Computed values

4H-silicon carbide (SiC) [P6_3mc], at 5 gigapascals; PET-OMAD-S (machine-learned potential); minimum optical phonon frequency ω_min at the Γ point (imaginary modes negative) 185.1 cm-1; coefficient of linear expansion at 300 K averaged over the three principal axes 1.962 ×10⁻⁶ K⁻¹; linear thermal expansion coefficient perpendicular to the c axis at 300 K 1.599 ×10⁻⁶ K⁻¹; αc at 300 K 2.688 ×10⁻⁶ K⁻¹; average Grüneisen parameter at 300 K 0.624; CP(T = 300 K) 26.82 J/(mol K); vs experimental value: SiC (4H, P63mc) at ambient pressure: linear thermal expansion coefficient 4 10⁻⁶/K, linear thermal expansion coefficient 4.2 10⁻⁶/K (in the basal plane), linear thermal expansion coefficient 4.68 10⁻⁶/K (along c), heat capacity 27.6 J/(mol K) (298 K); SiC (phase not stated) at ambient pressure: Grüneisen parameter 0.76 (high-temperature value, thermal expansion)
TaAs [I41md], at 12 GPa; PBEsol; minimum optical phonon frequency ω_min at the Γ point (imaginary modes negative) 134.4 cm-1; coefficient of linear expansion at 300 K averaged over the three principal axes 4.625 ×10⁻⁶ K⁻¹; average Grüneisen parameter at 300 K 1.414; CP(T = 300 K) 45.96 J/(mol K); S(298.15 K) 56.46 J/(mol K)